Simulation summary

compound  symmetry  method  result
tetragonal Ru3NiGe6  No. 116  GGA-PBE  conventional cell volume (20 atoms) 307.6 Å³; volume per atom 15.38 Å³
tetragonal NiHf3S6  No. 141  r²SCAN  unit cell volume (80 atoms) 1610 Å³; volume per atom 20.12 Å³
cubic Mg4HfSnO8  No. 216  r²SCAN  cell volume V (Z = 4) 633.5 Å³
cubic PdAg  No. 227  EAM (force field)  unit-cell volume (Z = 16) 502.0 Å³